Simulation summary

Q: What does r²SCAN+rVV10 give for KHg2AlS4 in I222?
A: The energy above hull (E_hull) is 33 meV per atom, the cohesive energy (E_coh) is 3.16 eV per atom, the ρ is 4.91 g/cm³ and the formation energy per atom including spin-orbit coupling is -0.860 eV per atom.

Task: estimate the r²SCAN+rVV10 result for C2H12F6N2O6P2U2 in P-1.
Answer: energy above hull (E_hull) 40 meV per atom, cohesive energy (E_coh) 4.74 eV per atom, ρ 4.30 g/cm³ and formation energy per atom including spin-orbit coupling -1.784 eV per atom

Task: estimate the r²SCAN+U result for TlMnCrO6 in C2.
Answer: energy above hull (E_hull) 75 meV per atom, ρ 6.81 g/cm³ and formation energy per atom including spin-orbit coupling -1.485 eV per atom

Q: What does r²SCAN+rVV10 give for K2Li2UTe4 in C2/m?
A: The energy above hull (E_hull) is 0.0 meV per atom, the cohesive energy (E_coh) is 3.56 eV per atom, the ρ is 4.88 g/cm³ and the formation energy per atom including spin-orbit coupling is -1.215 eV per atom.

Q: What does r²SCAN+rVV10 give for Au4BrCl3 in Cmm2?
A: The energy above hull (E_hull) is 17 meV per atom, the cohesive energy (E_coh) is 2.83 eV per atom, the ρ is 8.09 g/cm³ and the formation energy per atom including spin-orbit coupling is -0.223 eV per atom.

Task: estimate the r2SCAN result for AuSiF6 in P-1.
Answer: energy above hull (E_hull) 54 meV per atom, cohesive energy (E_coh) 4.12 eV per atom, ρ 5.58 g/cm³ and formation energy per atom including spin-orbit coupling -2.448 eV per atom

Task: estimate the r²SCAN+rVV10 result for C16H12N2S4 in P-1.
Answer: energy above hull (E_hull) 192 meV per atom, cohesive energy (E_coh) 5.07 eV per atom and ρ 1.57 g/cm³

Q: What does r2SCAN give for KNaPbF6 in P-31c?
A: The energy above hull (E_hull) is 18 meV per atom, the cohesive energy (E_coh) is 3.70 eV per atom, the ρ is 3.93 g/cm³ and the formation energy per atom including spin-orbit coupling is -2.556 eV per atom.